First-principles data

Sc2Pt4GaAl (space group P-3m1) by r2SCAN -> calculated VBM–CBM gap 0.0 eV
Cs8Li5Cu3Te8 (space group P-4m2) by HSE06+D3 -> calculated VBM–CBM gap 2.1 eV
Pt9AuSn2 (space group P4/mmm) by r2SCAN -> calculated VBM–CBM gap 0.0 eV
Co2PdCu3Sn2 (space group Fmmm) by HISS -> calculated VBM–CBM gap 0.0 eV